r²SCAN predicts that rhombohedral NpO3 (R-3m) has a D_calc of 11.71 g/cc and an E_coh of 5.45 eV/atom.